Calculations on monoclinic CuMgAs2O7 (space group #14) (at 300 K) with r2SCAN yield a median mean free path of heat carriers of 28 nm, a median group velocity of heat-carrying phonons of 3.1 km/s and a median relaxation time of heat-carrying phonons of 7.0 ps.
With r²SCAN with HSE06 band edges, we obtain for GaP(100) covered by HfW2 (remark: this method failed its lab check) an E_c − E_F at the interface of 1.01 eV and an E_F − E_v at the interface of 1.23 eV.